Simulation summary

Mg₁₁NiSr (C2/m, monoclinic) by r2SCAN => unscreened plasma energy of free electrons 4.60 eV, least unscreened plasma energy over polarisations 4.36 eV, lowest plasmon 10.70 eV, plasmonic quality −ε1/ε2 at 633 nm 1.2, sunlight absorbed by an opaque piece 21 %, daylight through a 10 nm film 24 %
CuF₄Mg (I4/mcm, tetragonal) by r2SCAN => energy above hull 77 meV/atom, cohesive energy 4.28 eV/atom, density 4.36 g/cm³
Ca₈Pt₂Sn (C2/m, monoclinic) by r2SCAN => calculated band gap with spin-orbit coupling 0.00 eV
Bi₅Ca₂In₅ (C2/m, monoclinic) by r²SCAN+rVV10 => states at the Fermi level per eV per atom of its element (Ca 3d) 0.17, states at the Fermi level per eV per atom of its element (In 5s) 0.053, states at the Fermi level per eV per atom of its element (In 5p) 0.22, states at the Fermi level per eV per atom of its element (Bi 6s) 0.032, states at the Fermi level per eV per atom of its element (Bi 6p) 0.29
delafossite CuFeO₂ by HSE06 => bulk modulus in HSE06 160 GPa, shear modulus in HSE06 52 GPa, Young's modulus in HSE06 141 GPa; vs measured: bulk modulus 156 GPa (delafossite, powder, 3rd-order Birch-Murnaghan fit, high-pressure XRD)
MnSe₃Th (Cmcm, orthorhombic) by r2SCAN => formation energy -1.6 eV per atom
InTh₈ (I4/mmm, tetragonal) by r2SCAN => reflectance (450 nm) 78 %, reflectance (550 nm) 77 %, reflectance (633 nm) 77 %, reflectance (650 nm) 77 %
Cl₂Pu (P3̄m1, trigonal) by r²SCAN+rVV10 => formation energy -2.2 eV per atom
KLaO₂ (P6₃/mmc, hexagonal) by LDA (remark: doubtful: it includes the strain energy of another functional's geometry) => formation energy -3.0 eV per atom
Ta₂O₅ (100)/hexagonal MoS₂ (0001) junction by r²SCAN+rVV10 => work of separation 0.386 J/m², shortest distance across 2.98 Å, interface dipole 0.100 eV
Ge₄La₂Pt₃Rh (P4̄m2, tetragonal) by r2SCAN => nearest neighbours (Pt–Ge) 2.51 Å, nearest neighbours (Rh–Ge) 2.53 Å, nearest neighbours (La–Ge) 3.31 Å
SrGe8O2 (P-3m1), (10-13) surface by r2SCAN => surface energy 1.0 J/m²
PtSnSrZn₂ (Imm2, orthorhombic) by r2SCAN => mean Bader charge (Sr) 1.42 e, mean Bader charge (Pt) -1.39 e, mean Bader charge (Zn) -0.03 e, mean Bader charge (Sn) 0.03 e
H₂₇N₈Na₂P₃ (P2₁/m, monoclinic) by HSE06 => calculated band gap 3.4 eV
As₂NPSr₆ (P2₁/c, monoclinic) by r2SCAN => r2SCAN gap without the coupling 1.24 eV
HgS₅Zn₄ (R3m, rhombohedral), (112̄3)-oriented surface by r²SCAN+rVV10 => surface energy 0.7 J/m²